DFT results

According to GGA-PBEsol, 4H-SiC has a cell volume of 83.11 Å³, a number of atoms in the cell of 8 and a volume per atom of 10.39 Å³. According to GGA-PBEsol, Al1 Co1 Ni1 Si2 (P2_1/m, No. 11) has a cell volume of 122.7 Å³, a number of formula units Z of 2 and a volume per atom of 12.27 Å³. At the HSE06+D3 level, O11 V2 W2 (R-3m, No. 166) shows a cell volume (hexagonal axes, 45 atoms) of 628.7 Å³ and a volume per atom of 13.97 Å³. At the r²SCAN level, Pd (Fm-3m, No. 225) shows a cell volume of 59.73 Å³ and a number of atoms in the cell of 4. At the r²SCAN level, TiCrC2 (R-3m) shows a cell volume (hexagonal axes) of 113.3 Å³ and a number of atoms in the cell of 12. According to GGA-PBEsol, ordered In0.5Ga0.5Sb (Pmc2_1, No. 26) has a cell volume (8 atoms) of 251.9 Å³. According to r²SCAN, W2RuCu (I4/mmm) has a cell volume of 113.8 Å³ and a number of atoms in the cell of 8. According to PET-OMat-S (machine-learned potential), PtPdSi4 (R-3m) has a cell volume (hexagonal axes, 18 atoms) of 279.2 Å³ and a volume per atom of 15.51 Å³. According to GGA-PBEsol, SbAsO4 (I41/a) has a cell volume of 289.7 Å³ and a number of atoms in the cell of 24. At the GGA-PBEsol level, D022-MgAl3 shows a cell volume of 139.8 Å³ and a number of atoms in the cell of 8. At the PET-OMAD-S (machine-learned potential) level, Au4 Pb1 (I4/m, No. 87) shows a cell volume (10 atoms) of 193.1 Å³. At the PW91 level, O3 Pb1 Zr2 (P-6m2, No. 187) shows a cell volume of 98.09 Å³ and a number of formula units Z of 1. At the GGA-PBE level, Co1 Ni3 O4 (Cmmm, No. 65) shows a cell volume of 151.9 Å³ and a number of atoms in the cell of 16. At the r²SCAN level, Au8In2Ga (Immm) shows a cell volume of 409.6 Å³ and a number of atoms in the cell of 22. According to r²SCAN, Y5AgGa2 (I4/mcm) has a cell volume of 841.0 Å³, a number of formula units Z of 4 and a volume per atom of 26.28 Å³. According to PET-OMAD-S (machine-learned potential), Ga4 N1 Sb3 (Amm2, No. 38) has a cell volume (Z = 2) of 376.1 Å³. According to GGA-PBE, Ni2 Ru1 Si1 (Fm-3m, No. 225) has a cell volume (16 atoms) of 190.9 Å³ and a volume per atom of 11.93 Å³. According to GGA-PBEsol, Cu1 In3 Sb2 Te2 (P-4m2, No. 115) has a cell volume (Z = 1) of 256.7 Å³. At the vdW-DF2 level, In1 Mn1 Rh2 (P4/mmm, No. 123) shows a cell volume (4 atoms) of 67.26 Å³. According to PET-OMat-S (machine-learned potential), Cu1 Fe1 Ni2 (P4/mmm, No. 123) has a cell volume (4 atoms) of 44.78 Å³ and a volume per atom of 11.19 Å³. According to r²SCAN, Bi2 Cd1 O1 (P2/m, No. 10) has a cell volume of 586.3 Å³ and a number of formula units Z of 6. According to r2SCAN+U+rVV10, F11 Ni1 Rh2 (Iba2, No. 45) has a cell volume (Z = 4) of 756.6 Å³. According to r²SCAN, TcP2O7 (Pa-3) has a cell volume of 549.2 Å³ and a number of atoms in the cell of 40. At the r2SCAN+rVV10 level, Ag1 Ge1 Mg1 (P4/nmm, No. 129) shows a cell volume of 112.0 Å³ and a number of atoms in the cell of 6. At the MACE-MPA-0 (machine-learned potential) level, Ga1 N1 Ti2 (R-3m, No. 166) shows a cell volume (hexagonal axes, 12 atoms) of 157.5 Å³ and a volume per atom of 13.12 Å³. At the r²SCAN level, Cu1 K1 O1 (Cmcm, No. 63) shows a cell volume of 254.8 Å³ and a number of formula units Z of 4. At the r²SCAN level, Al1 Re6 Si5 Zr6 (P-62c, No. 190) shows a cell volume of 582.5 Å³ and a number of formula units Z of 2. According to LDA, Ag4 Hg1 Sr1 (P-6m2, No. 187) has a cell volume (Z = 1) of 124.7 Å³ and a volume per atom of 20.78 Å³. At the r²SCAN level, Pb5 S6 Sn1 (C2/m, No. 12) shows a cell volume of 631.9 Å³ and a number of formula units Z of 2. At the GFN1-xTB (tight binding) level, As1 Ti7 (I4/mmm, No. 139) shows a cell volume of 278.3 Å³ and a number of atoms in the cell of 16. According to r2SCAN+D3(BJ), Sc2Cl2IBr3 (P1) has a cell volume of 249.4 Å³ and a number of atoms in the cell of 8. According to r2SCAN+rVV10, Ge2 In2 S3 (P222_1, No. 17) has a cell volume of 348.9 Å³ and a number of formula units Z of 2.